First-principles data

hexagonal B1 Co4 Ho1 (P6/mmm, no. 191) / r2SCAN / Fermi-level density of states 0.57 per eV per atom
cubic Co1 Rh1 Sc1 Zr1 (F-43m, no. 216) / r2SCAN / Fermi-level density of states 0.37 per eV per atom